{"formula": "Tl3Sr2UTe6", "sg": "C2/m, monoclinic", "xc": "r²SCAN+rVV10", "sizes of spin moments (with spin-orbit coupling, U) [μB]": 1.58}
{"formula": "CsWCl6", "sg": "C2/c, monoclinic", "xc": "r²SCAN+U+rVV10", "sizes of spin moments (with spin-orbit coupling, W) [μB]": 0.62}
{"formula": "RbTlCo2Br6", "sg": "C2/c", "xc": "r²SCAN+U+rVV10", "sizes of spin moments (with spin-orbit coupling, Co) [μB]": 2.58}
{"formula": "CeEu2TaO6", "sg": "P2_1/c, monoclinic", "xc": "r²SCAN+U", "sizes of spin moments (with spin-orbit coupling, Ce) [μB]": 0.96, "sizes of spin moments (with spin-orbit coupling, Eu) [μB]": 6.63, "net spin moment (with spin-orbit coupling) [μB per formula unit]": 14.94}
{"formula": "V5WRh2", "sg": "Amm2", "xc": "r²SCAN", "sizes of spin moments (with spin-orbit coupling, W) [μB]": 0.19, "net spin moment (with spin-orbit coupling) [μB per formula unit]": 1.04}
{"formula": "HfTaCr", "sg": "Imma", "xc": "r²SCAN", "sizes of spin moments (with spin-orbit coupling, Cr) [μB]": 2.17}
{"formula": "VNiIr2", "sg": "P4/mmm, tetragonal", "xc": "r²SCAN", "sizes of spin moments (with spin-orbit coupling, V) [μB]": 0.36, "sizes of spin moments (with spin-orbit coupling, Ni) [μB]": 0.30, "sizes of spin moments (with spin-orbit coupling, Ir) [μB]": 0.18, "net spin moment (with spin-orbit coupling) [μB per formula unit]": 0.25}
{"formula": "V3Co2Pt3", "sg": "Pmmm", "xc": "r²SCAN", "sizes of spin moments (with spin-orbit coupling, Co) [μB]": 1.51}
{"formula": "Na2NiSnF8", "sg": "Cmmm, orthorhombic", "xc": "r²SCAN+U", "sizes of spin moments (with spin-orbit coupling, Ni) [μB]": 1.71}
{"formula": "LiBiMnBr6", "sg": "P-31c, trigonal", "xc": "r²SCAN+U+rVV10", "sizes of spin moments (with spin-orbit coupling, Mn) [μB]": 4.56}
{"formula": "U3Pt3Sb4", "sg": "I-43d, cubic", "xc": "r²SCAN", "sizes of spin moments (with spin-orbit coupling, U) [μB]": 1.97}
{"formula": "Na3NpF8", "sg": "I4/mmm", "xc": "r²SCAN+U", "sizes of spin moments (with spin-orbit coupling, Np) [μB]": 1.68, "net spin moment (with spin-orbit coupling) [μB per formula unit]": 1.89}
{"formula": "MnFeSbO6", "sg": "P42nm", "xc": "r²SCAN+U", "sizes of spin moments (with spin-orbit coupling, Mn) [μB]": 2.66, "sizes of spin moments (with spin-orbit coupling, Fe) [μB]": 4.00}
{"formula": "Ba3NpP2N6", "sg": "P-3m1", "xc": "r²SCAN", "sizes of spin moments (with spin-orbit coupling, Np) [μB]": 1.31}
{"formula": "Ce6PaO12", "sg": "R-3", "xc": "r²SCAN+U", "sizes of spin moments (with spin-orbit coupling, Ce) [μB]": 0.77, "net spin moment (with spin-orbit coupling) [μB per formula unit]": 4.94}
{"formula": "Tl2Mn2CrS6", "sg": "C2/m, monoclinic", "xc": "r²SCAN", "sizes of spin moments (with spin-orbit coupling, Mn) [μB]": 3.50, "sizes of spin moments (with spin-orbit coupling, Cr) [μB]": 2.76, "net spin moment (with spin-orbit coupling) [μB per formula unit]": 9.98}